DFT results

Crystal, Symmetry, System, Method, Remark, Result
wurtzite CdTe, P63mc, Te on Cd's site, r2SCAN+rVV10 with HSE06 band edges, -, "zero-phonon line energy E_ZPL for capture of an electron by the defect with charge +1 1.20 eV; Franck-Condon shift dFC for capture of an electron by a center of charge +1 0.44 eV; average phonon energy for electron capture in charge state +1 14 meV; Huang–Rhys factor S (lower bound, electron capture, q = +1) 32.3; classical energy barrier to non-radiative electron capture by the defect in charge state +1 0.33 eV; peak photon energy emitted if electron capture by the +1 charge state is radiative 0.76 eV"
β-ZnC₂O₄, -, "F(O), Wyckoff 4e, x = 0.2, y = 0.2, z = 0.82", r2SCAN with HSE06 band edges, further charges may be stable, "zero-phonon energy for hole capture at a centre of charge 0 3.24 eV; lattice relaxation energy for hole capture by the 0 charge state 1.31 eV; ⟨ħω⟩ (h⁺ capture, initial q = 0) 144 meV; ΔEb (classical, nonradiative hole capture, q = 0) 0.70 eV; vertical emission energy for radiative hole capture by the 0 state 1.92 eV"